Simulation summary

r²SCAN+rVV10 predicts that tricesium bismuthide [Fm-3m] has a unit cell volume of 785.8 Å³ and a number of formula units Z of 4.
r²SCAN gives Cs4OBrI [I4mm] a unit cell volume of 635.5 Å³ and a number of formula units Z of 2.
r²SCAN+rVV10 predicts that C<sub>11</sub>H<sub>13</sub>NO [P2<sub>1</sub>] has a unit cell volume of 443.0 Å³, a number of formula units Z of 2 and a volume per atom of 8.520 Å³.
r²SCAN predicts that L12 TiRh<sub>3</sub> has a unit cell volume of 55.77 Å³, a number of formula units Z of 1 and a volume per atom of 13.94 Å³.
r²SCAN gives PdSiAs [P2<sub>1</sub>3] a unit cell volume of 210.8 Å³, a number of formula units Z of 4 and a volume per atom of 17.57 Å³.
PET-OMAD-S (machine-learned potential) gives PbSnO<sub>2</sub> [R3m] a unit cell volume (hexagonal axes) of 217.2 Å³, a number of formula units Z of 3 and a volume per atom of 18.10 Å³.
r²SCAN predicts that Ag3Zn2 [Fdd2] has a unit cell volume of 640.0 Å³ and a number of atoms in the cell of 40.
GGA-PBEsol gives ZrSnPt<sub>2</sub>S<sub>8</sub> [C2/m] a unit cell volume of 506.2 Å³ and a number of atoms in the cell of 24.
r²SCAN+U gives ordered inverse spinel manganese orthotitanate a unit cell volume (28 atoms) of 326.8 Å³.
HSE06 predicts that WAl3 [P4/mmm] has a unit cell volume of 62.66 Å³ and a number of formula units Z of 1.
MACE-MPA-0 (machine-learned potential) predicts that V [Im-3m] has a unit cell volume (2 atoms) of 26.45 Å³.
r²SCAN+rVV10 gives cubic caesium potassium antimonide a unit cell volume of 624.3 Å³ and a number of formula units Z of 4.
r²SCAN gives o-CsCu<sub>5</sub>S<sub>3</sub> a unit cell volume (Z = 2) of 337.0 Å³.
GGA-PBEsol predicts that HfMo<sub>3</sub>C<sub>2</sub>N<sub>2</sub> [R-3m] has a unit cell volume (hexagonal axes, Z = 3) of 251.8 Å³.
r²SCAN gives LaCuSeS [Pmmn] a unit cell volume of 183.3 Å³ and a number of formula units Z of 2.
GGA-PBEsol predicts that InAl<sub>3</sub>As<sub>3</sub>N [Pm] has a unit cell volume (8 atoms) of 160.5 Å³ and a volume per atom of 20.06 Å³.
r²SCAN predicts that Zr<sub>2</sub>IrSi<sub>2</sub> [P4/mbm] has a unit cell volume of 166.2 Å³ and a number of atoms in the cell of 10.
EAM (force field) gives Au<sub>5</sub>Ag<sub>2</sub> [C2/c] a unit cell volume of 472.9 Å³ and a number of atoms in the cell of 28.
SevenNet-0 (machine-learned potential) predicts that AuSn [Pnma] has a unit cell volume (Z = 4) of 183.7 Å³.
GGA-PBEsol gives WCo<sub>2</sub> [C2/m] a unit cell volume of 141.3 Å³ and a number of atoms in the cell of 12.
HSE06 gives NbTiSi [I4/mmm] a unit cell volume of 187.1 Å³ and a number of atoms in the cell of 12.
revTPSS predicts that VAu<sub>2</sub> [Cmcm] has a unit cell volume of 192.0 Å³ and a number of atoms in the cell of 12.
GGA-PBEsol predicts that ZnPbGeO<sub>4</sub> [Pmc2<sub>1</sub>] has a unit cell volume of 184.7 Å³ and a number of atoms in the cell of 14.
r²SCAN+SOC predicts that VTaGe<sub>4</sub> [P-1] has a unit cell volume of 91.95 Å³ and a number of atoms in the cell of 6.